Computed values

Q: What does PBEsol+DMFT give for cubic perovskite strontium nickelate (SrNiO3)?
A: The Sommerfeld coefficient γ is 1.935 mJ/(mol K²).